First-principles data

compound  space group  theory  result
bromellite (BeO)  -  r²SCAN+rVV10  cell volume 27.28 Å³; number of formula units Z 2
Hf2Si  I4/mcm  GGA-PBEsol  unit cell volume (Z = 4) 218.0 Å³; volume per atom 18.17 Å³
Rb3AgMg4Sb4  I4mm  r²SCAN  unit cell volume (24 atoms) 794.8 Å³; volume per atom 33.11 Å³
Pb3Pa2Se8  C2/m  r²SCAN+rVV10  cell volume (26 atoms) 817.2 Å³
La2In2O4I3Br  I4mm  optB88-vdW  conventional cell volume 586.7 Å³; number of atoms in the cell 24
C10H9BrO3  P2_1  r²SCAN+rVV10  unit cell volume 479.3 Å³; number of atoms in the cell 46
In4AlGaSb6  Pm  r²SCAN  conventional cell volume 397.4 Å³; number of formula units Z 1; volume per atom 33.12 Å³
Ca2HfTaN4  P2/m  HSE  volume of the unit cell 99.28 Å³; number of atoms in the cell 8
MnAlPb  P4/nmm  GGA-PBEsol  cell volume V (6 atoms) 108.6 Å³
Ga2NSb  P3m1  r²SCAN  unit cell volume 303.7 Å³; number of formula units Z 4
α-MoO3  -  rev-vdW-DF2  unit cell volume 206.1 Å³; number of formula units Z 4; volume per atom 12.88 Å³
URh2Si2  I4/mmm  r²SCAN  unit cell volume 164.3 Å³; number of atoms in the cell 10
rocksalt MgS  Fm-3m  GGA-PBEsol  unit-cell volume 138.9 Å³; number of formula units Z 4
Fe2CoIr  Fm-3m  GGA-PBE  volume of the unit cell (Z = 4) 204.2 Å³
Ge2SnN4  Cc  SevenNet-0 (machine-learned potential)  cell volume V (28 atoms) 361.8 Å³; volume per atom 12.92 Å³
Ba2SrTl3S3Cl3  Cm  optPBE-vdW  unit cell volume (Z = 2) 813.5 Å³